First-principles data

tetragonal MgNi2O4 (space group No. 141) / r2SCAN / shortest Ni–O distance 1.89 Å / shortest Mg–O distance 1.96 Å
trigonal ordered Cd0.875Zn0.125Te (space group No. 156) / r2SCAN / calculated direct band gap 1.173 eV
orthorhombic tungstia (space group No. 57) / r2SCAN / Tr(ε_∞)/3 5.15 [observed: WO3 (P21/c): electronic permittivity 5 (300 K)]
orthorhombic BaCuS3Sc (space group No. 63) / r2SCAN / electron DOS effective mass 0.82 mₑ / effective density of states in the conduction band at room temperature 1.9e+19 cm^-3 / spacing of the two lowest CBs 0.32 eV / hole effective mass m_h* 0.84 mₑ / density of states effective mass of holes 0.97 mₑ / valence-band effective DOS at room temperature 2.4e+19 cm^-3
Rh2InTe (space group P21/c) / r2SCAN / average Bader volume of Rh 18.4 Å³ / average Bader volume of In 18.1 Å³ / average Bader volume of Te 20.7 Å³
triclinic Co5IrNi4 (space group No. 1) / r2SCAN / electronic density of states at the Fermi level N(E_F) 0.74 per eV per atom
monoclinic AgCl6HgTl2 (space group No. 12) / r2SCAN+rVV10 / energy above the hull (EAH) 42 meV/atom / E_coh per atom 2.58 eV/atom / ρ_calc 5.61 g cm⁻³ / heat of formation with spin-orbit effects included -0.888 eV/atom
monoclinic Ag2CdSe2SiTe2 (space group No. 5) / HSE06+SOC / intrinsic Seebeck coefficient at 600 K with DOS scattering -994 μV K⁻¹ / intrinsic Seebeck coefficient at 900 K with DOS scattering -658 μV K⁻¹
triclinic Hf3Lu4O12 (space group No. 2), small electron polaron / r2SCAN / E_ST 0.60 eV / E_c − E_t 2.21 eV / lattice distortion energy 1.61 eV
hexagonal zirconium(III) chloride (space group No. 193) / r2SCAN+rVV10 / ⟨q_Bader⟩(Zr) 2.00 e / ⟨q_Bader⟩(Cl) -0.67 e
La2Ir (space group Cmc21) / r2SCAN / energy above the hull (EAH) 45 meV/atom / E_coh per atom 5.63 eV/atom / ρ_calc 8.88 g cm⁻³ / heat of formation with spin-orbit effects included -0.618 eV/atom
rhombohedral germanium(II) selenide (space group No. 166) / r2SCAN+rVV10 / elastic constant C11 116 GPa / elastic constant C12 30.9 GPa / elastic constant C13 7.9 GPa / elastic constant C33 33.1 GPa / elastic constant C44 10.7 GPa / elastic constant C14 -0.4 GPa
(110) cubic CGaTb3 surface (space group No. 221) / r2SCAN / work function φ 2.34 eV
InTeS (space group Cmcm) / r2SCAN / lowest zone-center optical phonon frequency (negative if imaginary) -81.68 1/cm
Au2InBS4 (space group I-4) / PBEsol / cell volume per atom 19.5 Å³/atom
tetragonal Ag4F6Ni (space group No. 128) / r2SCAN+U / energy above the hull (EAH) 51 meV/atom / ρ_calc 6.60 g cm⁻³
tetragonal InMnPtRh (space group No. 119) / r2SCAN / net spin moment 0.00 μ_B/atom
monoclinic C2H5O3Re (space group No. 14), at 6 GPa / SG4 (remark: doubtful) / directional harmonic mean hole mass ⟨1/m_h*⟩⁻¹ 3.008 mₑ
trigonal MnTe4Ti (space group No. 164), neutral antisite Ti on the Te sublattice (next to 3 Mn), 24-atom cell / LDA (remark: doubtful) / near-Fermi-level density of states (DOS, window half-width ≈ 0.4 eV) 0.686 states/eV per atom / spin polarisation in the vicinity of the Fermi level -10.48 % / total spin magnetic moment of the cell 9.995 μB / maximum spin magnetic moment on a single atom 3.115 μB
Ta2O5(100) covered by Ir3Si4(100) / r2SCAN+rVV10 / d_min (film–substrate) 1.69 Å / interface dipole barrier 0.00 eV
tetragonal Ni6P5Sc2 (space group No. 139) / r2SCAN / worst-axis ρ_0λ 19.0 ×10⁻¹⁶ Ω m²
triclinic AgCu2NaO4 (space group No. 2) / r2SCAN+U / ρ_calc 5.84 g cm⁻³ / E_compound − E_competing phases 54 meV/atom
orthorhombic La2NiPdSi4 (space group No. 38) / r2SCAN / ⟨q_Bader⟩(La) 1.50 e / ⟨q_Bader⟩(Ni) -0.70 e / ⟨q_Bader⟩(Pd) -1.19 e / ⟨q_Bader⟩(Si) -0.28 e
monoclinic AgSrZn11 (space group No. 12) / r2SCAN / cell volume per atom 16.3 Å³/atom
BaRhSn5 (space group P4/mmm) / r2SCAN / bulk modulus B_0 60 GPa
orthorhombic Ba2Bi2Ca (space group No. 36), Ca-site Co / r2SCAN+rVV10 with HSE06 band edges / full width at half maximum of the emission band at room temperature for hole capture at charge -1 0.25 eV
orthorhombic osmium sesquisilicide (space group No. 60), vacancy on the Os sublattice, site 4c at 0 0.04 0.25 / r2SCAN with HSE06 band edges (remark: further charges may be stable) / zero-phonon line energy E_ZPL for capture of a hole by the defect with charge 0 0.85 eV / structural relaxation energy after a defect of charge 0 captures a hole 0.25 eV / mean phonon energy E_ph for capture of a hole by the 0 charge state 37 meV / S (Huang–Rhys, lower bound) for h⁺ capture at q = 0 6.8 / classical energy barrier for hole capture by multiphonon emission at charge 0 0.35 eV / photoluminescence peak energy for radiative recombination of a valence-band hole with the defect in charge state 0 0.60 eV
(103) tetragonal cupric chromite surface (space group No. 141) / r2SCAN (remark: may be polar) / surface energy σ 1.41 J/m²
tetragonal bismuth sulphide (space group No. 114) / r2SCAN / mean electronic dielectric constant ε_∞ 9.053 / orientationally averaged refractive index in the long-wavelength limit 3.009 [observed: Bi2S3 (orthorhombic, Pnma): electronic permittivity 10.9]
tetragonal AlCu2 (space group No. 139) / PBEsol / cell volume per atom 12.2 Å³/atom
orthorhombic Au4In9Mg11 (space group No. 65) / r2SCAN / gold 5d density of states at the Fermi energy per eV per gold atom 0.050 / indium 5s density of states at the Fermi energy per eV per indium atom 0.11 / indium 5p density of states at the Fermi energy per eV per indium atom 0.47
monoclinic BaK5NbP4 (space group No. 9) / r2SCAN+rVV10 shifted to the HSE06 gap / principal refractive index at 589 nm (axis inclined 18° to c) 3.02 / real part of the refractive index for E ∥ b at 589 nm 3.06 / n(589 nm) at 19° from the a axis 3.23